Calculated properties

Compound	Space group	System	Theory	Remark	Result
WZ AlAs	-	europium at the aluminum position (EuAl)	r2SCAN with HSE06 band edges	-	E_ZPL (electron capture, initial charge 0) 1.43 eV; d_FC (electron capture, initial charge state 0) 0.14 eV; mean phonon energy E_ph for capture of an electron by the 0 charge state 30 meV; classical activation energy for non-radiative electron capture by a centre of charge 0 2.88 eV; vertical emission energy for radiative electron capture by the 0 state 1.29 eV; emission bandwidth at room temperature for electron capture by a center of charge 0 0.21 eV
monoclinic Mg2Ge3O8	No. 12	magnesium-site vacancy (VMg)	r2SCAN with HSE06 band edges	-	E_ZPL (electron capture, initial charge -1) 2.89 eV; d_FC (electron capture, initial charge state -1) 1.22 eV; mean phonon energy E_ph for capture of an electron by the -1 charge state 72 meV; HR factor S, lower limit (e⁻ capture, charge state -1) 17.1; classical activation energy for non-radiative electron capture by a centre of charge -1 0.57 eV; vertical emission energy for radiative electron capture by the -1 state 1.67 eV
rhombohedral LaAlO3	-	oxygen-site vacancy (VO)	r2SCAN with HSE06 band edges	further charges may be stable	0–0 transition energy for hole capture starting from charge state +1 3.50 eV; reorganisation energy λ for hole capture by a centre of charge +1 1.11 eV; average vibrational quantum for hole capture by a center of charge +1 63 meV; lower limit of the Huang-Rhys parameter for hole capture at q = +1 17.6; classical hole capture barrier (q = +1) 1.29 eV; peak emission energy E_em for hole capture at charge +1 (if radiative) 2.39 eV
scheelite-type LuVO4	No. 88	molybdenum at the vanadium position (Mo(V))	r2SCAN with HSE06 band edges	further charges may be stable	0–0 transition energy for hole capture starting from charge state 0 3.27 eV; reorganisation energy λ for hole capture by a centre of charge 0 0.80 eV; average vibrational quantum for hole capture by a center of charge 0 87 meV; lower limit of the Huang-Rhys parameter for hole capture at q = 0 9.1; classical hole capture barrier (q = 0) 1.92 eV; peak emission energy E_em for hole capture at charge 0 (if radiative) 2.48 eV
ilmenite-type LiNbO3	R-3	O vacancy	r2SCAN with HSE06 band edges	further charges may be stable	0–0 transition energy for hole capture starting from charge state +1 3.81 eV; reorganisation energy λ for hole capture by a centre of charge +1 1.44 eV; average vibrational quantum for hole capture by a center of charge +1 52 meV; lower limit of the Huang-Rhys parameter for hole capture at q = +1 27.5
tetragonal Be2SnGeP4	No. 82	germanium-site vacancy (VGe)	r2SCAN with HSE06 band edges	further charges may be stable	E_ZPL (electron capture, initial charge +1) 1.38 eV; d_FC (electron capture, initial charge state +1) 0.29 eV; mean phonon energy E_ph for capture of an electron by the +1 charge state 29 meV; HR factor S, lower limit (e⁻ capture, charge state +1) 10.3; classical activation energy for non-radiative electron capture by a centre of charge +1 0.99 eV; vertical emission energy for radiative electron capture by the +1 state 1.08 eV
BaZn3V2O8(OH)2	R-3m	Mo on V's site	r2SCAN with HSE06 band edges	further charges may be stable; By its imaginary polar vibration the perfect crystal would distort at 0 K, and these numbers are for the undistorted form	0–0 transition energy for hole capture starting from charge state 0 3.85 eV; reorganisation energy λ for hole capture by a centre of charge 0 1.15 eV; average vibrational quantum for hole capture by a center of charge 0 89 meV; lower limit of the Huang-Rhys parameter for hole capture at q = 0 12.9; peak emission energy E_em for hole capture at charge 0 (if radiative) 2.70 eV
Zn2MoO4(TeO3)	P21	Te on Zn's site, site 2a at 0.02 0 0.26	r2SCAN with HSE06 band edges	further charges may be stable	0–0 transition energy for hole capture starting from charge state 0 2.57 eV; reorganisation energy λ for hole capture by a centre of charge 0 0.98 eV; average vibrational quantum for hole capture by a center of charge 0 46 meV; classical hole capture barrier (q = 0) 0.65 eV; peak emission energy E_em for hole capture at charge 0 (if radiative) 1.59 eV; emission FWHM at room temperature for hole capture in charge state 0 0.59 eV
cubic In3AlP4	No. 215	phosphorus interstitial (P(i))	r2SCAN with HSE06 band edges	-	0–0 transition energy for hole capture starting from charge state 0 1.09 eV; reorganisation energy λ for hole capture by a centre of charge 0 0.79 eV
zincblende GaAs	No. 216	ruthenium at the gallium position (RuGa)	r2SCAN with HSE06 band edges	-	E_ZPL (electron capture, initial charge +1) 0.79 eV; d_FC (electron capture, initial charge state +1) 0.20 eV; mean phonon energy E_ph for capture of an electron by the +1 charge state 22 meV; HR factor S, lower limit (e⁻ capture, charge state +1) 9.4; vertical emission energy for radiative electron capture by the +1 state 0.59 eV
AgVO3·H2O	Pnma	interstitial H	r2SCAN+rVV10 with HSE06 band edges	-	0–0 transition energy for hole capture starting from charge state 0 2.11 eV; reorganisation energy λ for hole capture by a centre of charge 0 0.75 eV; average vibrational quantum for hole capture by a center of charge 0 90 meV; classical hole capture barrier (q = 0) 0.61 eV; peak emission energy E_em for hole capture at charge 0 (if radiative) 1.35 eV; emission FWHM at room temperature for hole capture in charge state 0 0.63 eV
ScInTe3	Cmc21	F on Te's site, site 4a at 0 0.4 0.69	r2SCAN+rVV10 with HSE06 band edges	-	E_ZPL (electron capture, initial charge 0) 0.69 eV; d_FC (electron capture, initial charge state 0) 0.36 eV; mean phonon energy E_ph for capture of an electron by the 0 charge state 15 meV; HR factor S, lower limit (e⁻ capture, charge state 0) 23.9; classical activation energy for non-radiative electron capture by a centre of charge 0 0.08 eV; vertical emission energy for radiative electron capture by the 0 state 0.33 eV
monoclinic Ti2Pt2SnSi	No. 6	carbon at the silicon position (CSi), Wyckoff site 1a, x = 0.25, y = 0, z = 0.24	r2SCAN with HSE06 band edges	-	0–0 transition energy for hole capture starting from charge state -2 0.80 eV; reorganisation energy λ for hole capture by a centre of charge -2 0.09 eV; peak emission energy E_em for hole capture at charge -2 (if radiative) 0.71 eV; emission FWHM at room temperature for hole capture in charge state -2 0.16 eV
tetragonal Cd3BeS4	No. 121	beryllium-site vacancy (VBe)	r2SCAN with HSE06 band edges	further charges may be stable	E_ZPL (electron capture, initial charge -1) 1.37 eV; d_FC (electron capture, initial charge state -1) 0.40 eV; mean phonon energy E_ph for capture of an electron by the -1 charge state 20 meV; HR factor S, lower limit (e⁻ capture, charge state -1) 19.8; classical activation energy for non-radiative electron capture by a centre of charge -1 0.59 eV; vertical emission energy for radiative electron capture by the -1 state 0.97 eV
orthorhombic SbP5O14	No. 62	lithium interstitial (Li(i))	r2SCAN with HSE06 band edges	further charges may be stable	0–0 transition energy for hole capture starting from charge state 0 5.06 eV; reorganisation energy λ for hole capture by a centre of charge 0 1.61 eV; average vibrational quantum for hole capture by a center of charge 0 58 meV; classical hole capture barrier (q = 0) 1.85 eV; peak emission energy E_em for hole capture at charge 0 (if radiative) 3.45 eV; emission FWHM at room temperature for hole capture in charge state 0 0.80 eV
monoclinic Cu3PSe3S	No. 8	chromium at the copper position (CrCu), 4b (0.02, 0.26, 0.53)	r2SCAN with HSE06 band edges	-	0–0 transition energy for hole capture starting from charge state 0 0.66 eV; reorganisation energy λ for hole capture by a centre of charge 0 0.07 eV; peak emission energy E_em for hole capture at charge 0 (if radiative) 0.59 eV; emission FWHM at room temperature for hole capture in charge state 0 0.15 eV
monoclinic Sr4Cu2O7	No. 14	copper interstitial (Cu(i))	r2SCAN with HSE06 band edges	further charges may be stable	E_ZPL (electron capture, initial charge +3) 1.78 eV; d_FC (electron capture, initial charge state +3) 0.59 eV; mean phonon energy E_ph for capture of an electron by the +3 charge state 28 meV; HR factor S, lower limit (e⁻ capture, charge state +3) 21.1; classical activation energy for non-radiative electron capture by a centre of charge +3 0.59 eV; vertical emission energy for radiative electron capture by the +3 state 1.19 eV
tetragonal Rb2SeI2Cl4	No. 87	iodine-site vacancy (VI)	r2SCAN+rVV10 with HSE06 band edges	-	E_ZPL (electron capture, initial charge +1) 1.19 eV; classical activation energy for non-radiative electron capture by a centre of charge +1 0.03 eV
brannerite-type ZnV2O6	-	antisite zinc on the vanadium sublattice (Zn(V))	r2SCAN with HSE06 band edges	further charges may be stable	0–0 transition energy for hole capture starting from charge state -3 2.07 eV; reorganisation energy λ for hole capture by a centre of charge -3 0.67 eV; average vibrational quantum for hole capture by a center of charge -3 45 meV; lower limit of the Huang-Rhys parameter for hole capture at q = -3 14.8; classical hole capture barrier (q = -3) 0.74 eV; peak emission energy E_em for hole capture at charge -3 (if radiative) 1.40 eV
orthorhombic AgC6F5	No. 63	fluorine-site vacancy (VF), 8g site at (0.24, 0.16, 0.25)	r2SCAN+rVV10 with HSE06 band edges	further charges may be stable	0–0 transition energy for hole capture starting from charge state -1 2.84 eV; reorganisation energy λ for hole capture by a centre of charge -1 0.48 eV; average vibrational quantum for hole capture by a center of charge -1 115 meV; classical hole capture barrier (q = -1) 2.87 eV; peak emission energy E_em for hole capture at charge -1 (if radiative) 2.36 eV; emission FWHM at room temperature for hole capture in charge state -1 0.56 eV
3R-AgGaO2	-	nitrogen at the oxygen position (NO)	DFT-HSE06	-	E_ZPL (electron capture, initial charge 0) 1.39 eV; d_FC (electron capture, initial charge state 0) 0.29 eV; mean phonon energy E_ph for capture of an electron by the 0 charge state 58 meV; HR factor S, lower limit (e⁻ capture, charge state 0) 4.9; classical activation energy for non-radiative electron capture by a centre of charge 0 1.06 eV; vertical emission energy for radiative electron capture by the 0 state 1.10 eV
brannerite-type MgV2O6	-	fluorine at the oxygen position (F(O)), site multiplicity 4, Wyckoff letter i, coordinates 0.35, 0, 0.89	r2SCAN with HSE06 band edges	-	0–0 transition energy for hole capture starting from charge state 0 2.64 eV; reorganisation energy λ for hole capture by a centre of charge 0 0.49 eV; average vibrational quantum for hole capture by a center of charge 0 95 meV; lower limit of the Huang-Rhys parameter for hole capture at q = 0 5.1; classical hole capture barrier (q = 0) 2.36 eV; peak emission energy E_em for hole capture at charge 0 (if radiative) 2.15 eV
Zn2GaPN4	I-4	Mn on Zn's site, site 2a at 0 0 0	r2SCAN with HSE06 band edges	-	E_ZPL (electron capture, initial charge +1) 2.89 eV; d_FC (electron capture, initial charge state +1) 0.55 eV; mean phonon energy E_ph for capture of an electron by the +1 charge state 82 meV; HR factor S, lower limit (e⁻ capture, charge state +1) 6.8; classical activation energy for non-radiative electron capture by a centre of charge +1 2.47 eV; vertical emission energy for radiative electron capture by the +1 state 2.34 eV
inverse spinel Mg2SnO4	No. 74	lithium at the magnesium position (LiMg), 4e site (0, 0.25, 0.64)	r2SCAN with HSE06 band edges	further charges may be stable	E_ZPL (electron capture, initial charge 0) 2.84 eV; d_FC (electron capture, initial charge state 0) 1.25 eV; mean phonon energy E_ph for capture of an electron by the 0 charge state 59 meV; HR factor S, lower limit (e⁻ capture, charge state 0) 21.1; classical activation energy for non-radiative electron capture by a centre of charge 0 0.50 eV; vertical emission energy for radiative electron capture by the 0 state 1.58 eV
monoclinic Ca4SiN4	No. 14	carbon at the nitrogen position (CN), 4e site (0.4, 0.53, 0.6)	r2SCAN with HSE06 band edges	further charges may be stable	0–0 transition energy for hole capture starting from charge state -1 1.70 eV; reorganisation energy λ for hole capture by a centre of charge -1 0.55 eV; average vibrational quantum for hole capture by a center of charge -1 61 meV; lower limit of the Huang-Rhys parameter for hole capture at q = -1 9.1; classical hole capture barrier (q = -1) 0.61 eV; peak emission energy E_em for hole capture at charge -1 (if radiative) 1.15 eV
orthorhombic Sr2ZrO4	No. 55	oxygen-site vacancy (VO), 4g site at (0.21, 0.05, 0)	r2SCAN with HSE06 band edges	further charges may be stable	0–0 transition energy for hole capture starting from charge state +1 3.15 eV; average vibrational quantum for hole capture by a center of charge +1 48 meV; peak emission energy E_em for hole capture at charge +1 (if radiative) 2.13 eV
monoclinic HfI4	No. 15	hafnium-site vacancy (VHf)	r2SCAN+rVV10 with HSE06 band edges	-	E_ZPL (electron capture, initial charge -1) 1.18 eV; d_FC (electron capture, initial charge state -1) 0.75 eV; mean phonon energy E_ph for capture of an electron by the -1 charge state 13 meV; HR factor S, lower limit (e⁻ capture, charge state -1) 59.5; classical activation energy for non-radiative electron capture by a centre of charge -1 0.06 eV
ferroelectric orthorhombic ZrO2	-	oxygen interstitial (O(i))	r2SCAN with HSE06 band edges	-	E_ZPL (electron capture, initial charge 0) 2.98 eV; d_FC (electron capture, initial charge state 0) 2.80 eV
monoclinic Sr2Hf3O8	No. 12	chlorine at the oxygen position (ClO), site multiplicity 4, Wyckoff letter i, coordinates 0.4, 0, 0.54	r2SCAN with HSE06 band edges	further charges may be stable	0–0 transition energy for hole capture starting from charge state 0 5.14 eV; reorganisation energy λ for hole capture by a centre of charge 0 1.12 eV; average vibrational quantum for hole capture by a center of charge 0 59 meV; lower limit of the Huang-Rhys parameter for hole capture at q = 0 19.0; classical hole capture barrier (q = 0) 3.59 eV; peak emission energy E_em for hole capture at charge 0 (if radiative) 4.02 eV
rhombohedral InS	No. 160	hydrogen interstitial (H(i))	r2SCAN+rVV10 with HSE06 band edges	-	E_ZPL (electron capture, initial charge 0) 0.96 eV; d_FC (electron capture, initial charge state 0) 0.28 eV; mean phonon energy E_ph for capture of an electron by the 0 charge state 40 meV; HR factor S, lower limit (e⁻ capture, charge state 0) 7.0; classical activation energy for non-radiative electron capture by a centre of charge 0 0.41 eV; vertical emission energy for radiative electron capture by the 0 state 0.68 eV
zircon-type ScVO4	I41/amd	N on O's site	r2SCAN with HSE06 band edges	further charges may be stable	E_ZPL (electron capture, initial charge 0) 2.18 eV; d_FC (electron capture, initial charge state 0) 0.84 eV; mean phonon energy E_ph for capture of an electron by the 0 charge state 75 meV; vertical emission energy for radiative electron capture by the 0 state 1.34 eV
DyMoO4Cl	C2/m	F on O's site, site 8j at 0.2 0.31 0.15	r2SCAN with HSE06 band edges	-	0–0 transition energy for hole capture starting from charge state 0 2.67 eV; reorganisation energy λ for hole capture by a centre of charge 0 1.53 eV; average vibrational quantum for hole capture by a center of charge 0 56 meV; classical hole capture barrier (q = 0) 0.21 eV; peak emission energy E_em for hole capture at charge 0 (if radiative) 1.14 eV; emission FWHM at room temperature for hole capture in charge state 0 0.77 eV